Al₄O₁₁Y₄ [P1, no. 1] by r²SCAN → effective mass of electrons 2.20 m_0
AlBi₂CsRb₂ [Ibam, no. 72] by r2SCAN+rVV10 → effective mass of electrons 0.13 m_0